First-principles data

According to PET-OMAD-S (machine-learned potential), ReAlSn [P4/nmm] has a unit cell volume (Z = 2) of 98.92 Å³.
At the DFT-PBE level, elpasolite Rb₂KFeF₆ shows a unit cell volume of 737.4 Å³, a number of atoms in the cell of 40 and a volume per atom of 18.43 Å³.
At the PET-MAD-S 1.6 (machine-learned potential) level, PbSiAs₂ [I4̄2d] shows a unit cell volume of 407.8 Å³ and a number of formula units Z of 4.
At the DFT-PBE level, omega-titanium shows a unit cell volume of 51.62 Å³ and a number of atoms in the cell of 3.
According to DFT-r2SCAN, FeRh₃O₆ [R3] has a unit cell volume (hexagonal axes) of 314.4 Å³ and a number of atoms in the cell of 30.
At the MACE-MPA-0 (machine-learned potential) level, MgNiO₂ [R3̄m] shows a unit cell volume (hexagonal axes) of 116.3 Å³ and a number of atoms in the cell of 12.
At the DFT-HSE06 level, In₅N₂PAs₂ [R3m] shows a unit cell volume (hexagonal axes) of 667.9 Å³ and a number of atoms in the cell of 30.
At the r2SCAN+rVV10 level, Sc₃Si₄Bi₃ [P6₃/mmc] shows a unit cell volume (Z = 2) of 452.6 Å³ and a volume per atom of 22.63 Å³.